Computed values

formula  symmetry  method  magnetic moment per formula unit [μB]
CoRuP  Pnma  r²SCAN+rVV10  1.97